Simulation summary

We ran DFT-r2SCAN on Hf3P4 (space group I-43d, #220) and found that its conventional cell volume is 476.7 Å³, its number of atoms in the cell is 28 and its volume per atom is 17.03 Å³. When Ti6Al2O (space group P-3m1, #164) is calculated with SevenNet-0 (machine-learned potential), the conventional cell volume (9 atoms) is 136.0 Å³ and the volume per atom is 15.11 Å³. When Rb2Ga12Se13 (space group P1) is calculated with r2SCAN+rVV10, the conventional cell volume (54 atoms) is 1612 Å³ and the volume per atom is 29.85 Å³. We ran r2SCAN+rVV10 on Bi2SnS5 (space group R-3m, #166) and found that its conventional cell volume (hexagonal axes) is 596.6 Å³, its number of atoms in the cell is 24 and its volume per atom is 24.86 Å³. We ran DFT-r2SCAN on Hf2Pt6B (space group Fm-3m, #225) and found that its conventional cell volume is 558.6 Å³ and its number of atoms in the cell is 36. When NbPd (space group P4/mmm) is calculated with SevenNet-0 (machine-learned potential), the conventional cell volume is 33.11 Å³, the number of atoms in the cell is 2 and the volume per atom is 16.55 Å³. When Sc4P3Se (space group Pm-3m) is calculated with optB88-vdW, the conventional cell volume is 153.0 Å³, the number of formula units Z is 1 and the volume per atom is 19.12 Å³. We ran MACE-MPA-0 (machine-learned potential) on hexagonal molybdenum monophosphide and found that its conventional cell volume is 28.38 Å³, its number of atoms in the cell is 2 and its volume per atom is 14.19 Å³.